DFT results

NiTeO₄ (P2/m) / r2SCAN+U+rVV10 / ΔE_hull 159 meV/atom / theoretical density 5.83 g/cm³ / formation energy per atom including spin-orbit coupling -1.051 eV per atom
Bi₂CuK₄Rb (R3̄m) / HSE06 / theoretical density 3.851 g/cm³ / mean nearest-neighbor separation 3.255 angstrom / lattice constant a 6.094 angstrom / lattice parameter c 29.10 angstrom / average distance from the Bi site to the atoms in its nearest-neighbour shell 2.577 angstrom
PtNiZn3 (C2/c), (001) surface, 6.4 Å film / HSE06 (remark: doubtful: it includes the strain energy of another functional's geometry) / γ_surf 1.27 J/m2
NiRu₄ (Immm) / PBEsol / average DOS within approximately ±0.2 eV of the Fermi level 0.966 states/eV per atom
VOCl (C2/m) / rVV10 / frequency of the lowest Γ-point optical mode (negative values denote imaginary frequencies) 125.9 cm⁻¹
NbB (010) [Cmcm]/InGaAs₂ (112) [P4̄m2] [zincblende (110)] junction / r2SCAN+rVV10 / d_min (film–substrate) 2.43 angstrom / dipole-induced potential shift at the interface -0.710 eV
Sn₂InNi₉ (P4/mmm) / r²SCAN / average DOS within approximately ±0.4 eV of the Fermi level 0.747 states/eV per atom / spin polarisation of the electronic states near the Fermi level -29.13 % / maximum local spin moment 0.323 μ_B
Rh₆HfSiP₃ (P6̄) / r²SCAN / Vzz at the Hf nucleus -3.13 ×10²¹ V/m² / EFG asymmetry parameter η at the Hf site 0.00 / absolute value of eQV_zz/h at the hafnium nucleus 255 MHz / highest Hf NQR frequency 54.6 MHz / Vzz at the Si nucleus -0.22 ×10²¹ V/m² / EFG asymmetry parameter η at the Si site 0.00
alpha-trilithium borate, v_{B} center, optimal growth conditions for forming the defect / r2SCAN with HSE06 band edges / defect formation energy E^f for a mid-gap Fermi level 2.30 eV
Ag₂PF₆ (C2/c) / r²SCAN / ε″ (interband, 0.5 eV) 0.02 / ε″ (interband, 0.75 eV) 0.00 / ε″ (interband, 1 eV) 0.00 / ε″ (interband, 1.25 eV) 0.00 / ε″ (interband, 1.5 eV) 0.00 / ε″ (interband, 2 eV) 0.00
Cu₆Si (R3̄m) / r²SCAN / reflectance at 450 nm 50 % / reflectance at 550 nm 54 % / reflectance at 633 nm 61 % / reflectance at 650 nm 67 %
GaAgLa₂S₅ (Cmc2₁), evaluated at temperature T = 300 K / r²SCAN / median phonon MFP for thermal transport 9.0 nm / median group velocity of heat-carrying phonons 2.0 km/s / median relaxation time τ of the heat carriers 5.3 ps
BaHfN₂ (001) [P4/nmm]/Ge (100) [Fd3̄m] junction / r2SCAN+rVV10 / d_min (film–substrate) 2.00 angstrom / dipole-induced potential shift at the interface -4.74 eV
In₅TlSe₇ (P2₁/m), neutral v_{In} center / r2SCAN+rVV10 / ΔM_tot per vacancy 0.00 μ_B
Ba3CaSn2O9 (P-3m1) / r²SCAN / heat of formation -2.37 eV per atom
Ca₂BaO₃ (Immm) / PBEsol / frequency of the lowest Γ-point optical mode (negative values denote imaginary frequencies) -144.9 cm⁻¹ / mean electronic dielectric constant ε∞ 4.024 / static refractive index n(0) averaged over directions 2.006
AgHS (Aem2) / HSE06+D3(BJ) (remark: doubtful: it relaxed to a cell whose proportions differ from the given one's by over 8%) / frequency of the lowest Γ-point optical mode (negative values denote imaginary frequencies) 40.13 cm⁻¹
Pt₉Ti₂Hf (P4/mmm) / r²SCAN / absorption cross section per unit volume of a small sphere in water from 400 to 700 nm 6.4 μm²/μm³ / absorption cross section per unit volume of a small sphere in water from 700 to 1350 nm 2.2 μm²/μm³
defect chalcopyrite cadmium selenogallate / r2SCAN+rVV10 / ΔE_hull 0.0 meV/atom / cohesive energy Ec 3.33 eV per atom / theoretical density 5.28 g/cm³ [lab value: density 5.32 g/cm³ (defect chalcopyrite)]
Pd₁₂GeBi₃ (P4/mmm) / r²SCAN / CIELAB lightness L* 85 / CIE 1976 a* coordinate 0.00 / yellowness (b*) 1 / C*ab 2
SnPtPr (P6̄2m) / r²SCAN / N(EF) including spin-orbit coupling 0.29 per eV per atom
C₇H₆N₂ (P2₁) / r2SCAN+rVV10 shifted to the HSE06 gap / photon energy hν at the 1 per micron onset of direct absorption 4.39 eV / computed onset–gap separation (E_onset − E_gap) 0.17 eV / photon energy hν at the 10 per micron onset of direct absorption 4.39 eV / 589 nm absorption coefficient due to k-conserving transitions 0.00 per μm / ideal solar conversion efficiency of a 0.5 micron thick PV cell without phonon-assisted absorption 0.0 %
ordered Cd₀.₅Zn₀.₅S (P4̄m2), evaluated at temperature T = 600 K / r²SCAN / frequency at which the normalised accumulated lattice thermal conductivity for 100 nm crystallites reaches 50% 53 cm⁻¹ / frequency at which the normalised accumulated lattice thermal conductivity for 100 nm crystallites reaches 90% 115 cm⁻¹
CuNCO (Cm), under uniaxial strain of +2.4% in the [010] direction / TASK (remark: doubtful) / electron band mass 2.04 m₀